Task: estimate the r²SCAN result for SmPdHg (space group P-62m).
Answer: reflectance at a wavelength of 450 nm 44 %, reflectance at a wavelength of 550 nm 48 %, reflectance at a wavelength of 633 nm 51 % and reflectance at a wavelength of 650 nm 51 %

Task: estimate the r²SCAN result for Gd3Co2Zn (space group P4/mmm).
Answer: softest optical mode frequency at q = 0 (negative if unstable) 55.48 cm⁻¹

Q: What does r2SCAN+U give for SrMnGa2O6 (space group C2/m)?
A: The volume is 12.9 Å3/atom.

Q: What does r²SCAN give for SrCoN3 (space group C2/m)?
A: The ΔE_f is -0.40 eV/atom.

Task: estimate the r2SCAN and r2SCAN+rVV10 result for BaBS3 (space group P1) (remark: signs depend on the cell's orientation).
Answer: optical-phonon contribution to the Pockels tensor element r22 1.14 pm/V, optical-phonon contribution to the Pockels tensor element r52 2.14 pm/V, optical-phonon contribution to the Pockels tensor element r42 0.75 pm/V, optical-phonon contribution to the Pockels tensor element r62 0.33 pm/V, optical-phonon contribution to the Pockels tensor element r12 -0.41 pm/V and optical-phonon contribution to the Pockels tensor element r43 -0.62 pm/V

Task: estimate the r²SCAN result for Ti4SiP (space group P4/mcc).
Answer: (ρλ)_max (worst transport axis) 32.7 ×10⁻¹⁶ Ω m²

Task: estimate the r2SCAN+rVV10 result for K4Zn3F10 (space group I4/mmm).
Answer: volume 13.8 Å3/atom

Task: estimate the r²SCAN result for Ag7Se2S2 (space group Cm).
Answer: 4d-projected local density of states at the Fermi level per eV per silver atom 0.18, 4p-projected local density of states at the Fermi level per eV per selenium atom 0.72 and 3p-projected local density of states at the Fermi level per eV per sulfur atom 0.66

Task: estimate the r2SCAN+rVV10 result for C12H21NO2 (space group Cc).
Answer: Bader partial charge averaged over C sites 0.17 e, Bader partial charge averaged over H sites 0.08 e, Bader partial charge averaged over O sites -1.19 e and Bader partial charge averaged over N sites -1.32 e

Q: What does r2SCAN+rVV10 with HSE06 band edges give for interstitial Te in Mg2TeSe (space group P3m1)?
A: The transition level ε(+/2+) measured from the VBM is 0.25 eV, the transition level ε(+/2+) measured down from the CBM is 2.42 eV, the transition level ε(0/+) measured from the VBM is 0.54 eV and the transition level ε(0/+) measured down from the CBM is 2.12 eV.

Task: estimate the r²SCAN result for KAgGeF6 (space group P312).
Answer: average volume of potassium atoms by Bader partitioning 20.9 Å^3, average volume of silver atoms by Bader partitioning 21.7 Å^3, average volume of germanium atoms by Bader partitioning 5.4 Å^3 and average volume of fluorine atoms by Bader partitioning 15.9 Å^3

Task: estimate the r2SCAN+rVV10 and r2SCAN result for Ag2CdSiTeSe3 (space group Cm).
Answer: piezoelectric stress coefficient e_33 maximized over crystal orientation 0.26 C/m², maximum longitudinal piezoelectric coefficient d_33* 8.2 pC/N, maximum shear piezoelectric response d_shear 14.1 pC/N, magnitude of the hydrostatic piezoelectric strain constant 0.7 pC/N, maximum longitudinal piezoelectric voltage coefficient 86.6 mV m/N and maximum thickness-mode electromechanical coupling coefficient k_t² 0.9 %

Task: estimate the r²SCAN result for Ba5(BO3)3Cl (space group C2221).
Answer: pressure coefficient of the band gap dE_g/dP 41.4 meV/GPa, calculated dE_g/d ln V -2.78 eV, calculated direct band gap deformation potential ∂E_g,dir/∂ln V -3.17 eV and bulk modulus of elasticity 67.1 GPa

Q: What does PBEsol give for MgLi2SiSSe3 (space group Cm) (remark: without LO-TO splitting)?
A: The highest-frequency Γ mode without LO–TO splitting is 486 cm⁻¹.

Q: What does r²SCAN give for Ba3Au3Al (space group C2/m)?
A: The free-carrier plasma frequency is 2.41 eV, the rms Fermi velocity ⟨v_F²⟩^(1/2) is 3.35 ×10⁵ m/s, the λ × ρ_0 is 30.8 ×10⁻¹⁶ Ω m², the lowest Drude plasma frequency is 1.72 eV, the highest plasma frequency ω_p in any direction is 2.92 eV and the resistivity scaling figure of merit ρλ for the best axis is 22.9 ×10⁻¹⁶ Ω m².

Q: What does r2SCAN+rVV10 give for La2SeS (space group P4/mmm)?
A: The DOS-weighted average of E − E_F over occupied S 3p states is -4.56 eV.